According to r2SCAN+U, the (110) face of gamma-CoV2O6 (O termination above a half layer of O, O, V and V2O2, from the bulk band edges) has a surface ionization energy of 8.1 eV.
According to r2SCAN+U, Na2NpSnO6 in P2_1/c has a sizes of spin moments (with spin-orbit coupling, Np) of 0.96 μB.
At the r²SCAN level, Ca3AuGa2 in Cmmm shows a plasma frequency of 5.62 eV, a rms Fermi velocity of 7.71 ×10⁵ m/s, a resistivity times mean free path of 12.7 ×10⁻¹⁶ Ω m², a lowest plasma frequency of 5.31 eV, a highest plasma frequency of 6.12 eV and a resistivity times mean free path along best axis of 10.4 ×10⁻¹⁶ Ω m².
At the derived from DFT (r2SCAN) level, Tb3CuSnS7 in P63 (remark: 4f levels left out) shows a band gap of the r2SCAN run from which G0W0 starts of 1.86 eV.
At the r²SCAN level, Ba3Pt3Ga8 in Immm shows a bulk modulus of 58 GPa.
At the r²SCAN level, Ag5BS4 in Pmmn shows an elastic constant (C44) of 18.1 GPa, an elastic constant (C55) of 26.3 GPa and an elastic constant (C66) of 17.2 GPa.
At the r²SCAN level, Pd2In3 in P-3m1 shows a mean Bader basin volume (Pd) of 19.9 Å³ and a mean Bader basin volume (In) of 20.0 Å³.
At the r2SCAN with HSE06 band edges level, the V_Zn defect in HgZnS2 in Cm (at (0.75, 0, 0.24) on Wyckoff site 2a, growth optimized to form this defect) (remark: further charges may be stable) shows a formation energy with Fermi level in mid gap of 1.59 eV.
At the HSE06 level, the Ni_La defect in amorphous O-La (40 at.% La, balance O) (remark: this method missed its lab check; a learned potential made the glass; often inside a band) shows a standard deviation over sites of the vertical level above valence band (charge -1 to -2) of 0.53 eV.
At the HSE06 level, the V_O-Zr_Sc complex in bixbyite Sc2O3 shows a binding energy (positive if they attract) (Fermi level at the host's own trapped hole's level) of -0.86 eV, a binding energy (positive if they attract) (Fermi level at mid-gap) of -0.86 eV, a binding energy (positive if they attract) (Fermi level at the conduction band's bottom) of 0.25 eV and a binding energy (positive if they attract) (between neutral defects) of 0.47 eV.
According to PBEsol, NbTaMo4 in Cmm2 has a lowest optical phonon at the zone centre (negative if imaginary) of 65.84 cm⁻¹, an electron-phonon coupling constant λ of 0.291 and an electrons' mean free path at 300 K of 15.14 nm.
At the r²SCAN level, Sc5Ru4Pb in P4/mmm shows a states at Fermi level with spin-orbit coupling of 0.43 per eV per atom.
At the r²SCAN level, Y4ZnAl3 in P4/mmm shows a density of states within about 0.4 eV of the Fermi level of 0.448 states/eV per atom.
According to r2SCAN+SOC, electrons as charge carriers in CuHg2BSe4 in I-4 (remark: The undoped crystal's own electrons and holes change the coefficient by 10 μV/K or more up to 10¹⁸ per cm³ at 300 K, up to 10¹⁸ at 600 K and up to 10¹⁹ at 900 K, and the second set's often at heavier doping and lower temperature too. Those values hang on the gap, and on giving electrons and holes the same relaxation time. r2SCAN usually makes a gap too narrow) has a Seebeck coefficient at 300 K (doping 1e+18 per cm³) of -90 μV/K and a Seebeck coefficient at 300 K (doping 1e+19 per cm³) of -49 μV/K.
According to HSE06, SbSeS5 in P1 has a calculated least direct gap of 2.41 eV and a calculated band gap with spin-orbit coupling of 2.35 eV.
According to r2SCAN+U, Ti2VO6 in P4_2/mnm has a largest atomic moment of 0.81 μB, a magnetisation of 0.00 T and a lead of parallel spins over the best other order of -2 meV per magnetic atom.
At the HSE06 level, the (11-1) face of WSi2O6 in C2/c (O termination above Si, from the bulk band edges) shows a surface ionization energy of 6.7 eV.
At the r²SCAN level, Ti2MnIr in P4/mmm shows a states at the Fermi level of 0.20 per eV per atom.
According to r²SCAN, BaSrPdPtH8 in Cm has a volume of 13 Å³/atom.
At the r²SCAN level, MgRh3In2 in Cmmm shows an interband ε2 (0.5 eV) of 22, an interband ε2 (0.75 eV) of 20, an interband ε2 (1 eV) of 24, an interband ε2 (1.25 eV) of 26, an interband ε2 (1.5 eV) of 22 and an interband ε2 (2 eV) of 19.
At the r2SCAN, against HSE06's band edges level, the Zn_i defect in Ba2Bi2O5 in P2_1/c shows a defect's donor level, below the conduction-band bottom of 0.68 eV and a defect's deepest level, from the nearer band edge of 0.68 eV.
At the r²SCAN level, CoPt3 in P6_3/mmc shows a sizes of spin moments (with spin-orbit coupling, Co) of 2.28 μB, a sizes of spin moments (with spin-orbit coupling, Pt) of 0.33 μB and a net spin moment (with spin-orbit coupling) of 3.13 μB per formula unit.
According to r2SCAN+rVV10, Pnma SrNbO3(101) on Cmcm AgCuS(010) (remark: this method failed a lab check: work of separation) has a work of separation of 1.32 J/m².
At the r2SCAN with HSE06 band edges level, the V_Sr defect in SrZnAsF in P4/nmm (in the growth environment that most promotes this defect) shows a formation energy with Fermi level at valence band top (charge 0) of 2.45 eV, a formation energy with Fermi level at valence band top (charge -1) of 2.49 eV and a formation energy with Fermi level at valence band top (charge -2) of 2.65 eV.